First-principles data

| Formula | Space group | Method | Result |
|---|---|---|---|
| Cs3BeI4Br | I4/mcm | r2SCAN meta-GGA | volume of the unit cell 1612 Å³; number of atoms in the cell 36; volume per atom 44.78 Å³ |
| cubic Ba4TiSn3O12 | No. 229 | GGA-PBE | unit cell volume (Z = 2) 571.7 Å³ |